DFT results

S [P3121] | DFT (LDA) | volume of the conventional unit cell (3 atoms): 63.72 Å³